At the r2SCAN+rVV10 level, KBC7 in P-6m2 shows a volume of the unit cell (Z = 1) of 116.4 Å³ and a volume per atom of 12.93 Å³.
According to PET-OMAD-S (machine-learned potential), MgZnP2C2 in Pmm2 has a volume of the unit cell of 98.86 Å³ and a number of formula units Z of 1.
According to DFT-PBE, MnNiGaSn in F-43m has a unit-cell volume of 259.2 Å³ and a number of formula units Z of 4.
At the PET-OMat-S+D3(BJ) (machine-learned potential) level, Mg₂Hg₃Te₅ in Imm2 shows a unit cell volume of 684.3 Å³ and a number of formula units Z of 2.
According to DFT (LDA), As in C2/m has a cell volume V of 82.09 Å³ and a number of atoms in the cell of 4.
At the r2SCAN+D3(BJ) level, Rb₂CaBr₂I₂ in I4/mmm shows a conventional cell volume of 577.7 Å³ and a number of atoms in the cell of 14.
According to PBE+D3, Ba₂ZnSi₂O₇ in C2/c has a volume of the conventional unit cell (Z = 4) of 717.1 Å³.
At the PET-OMat-S (machine-learned potential) level, K₃Li₃Bi₂ in P6̄m2 shows a unit-cell volume (8 atoms) of 280.7 Å³.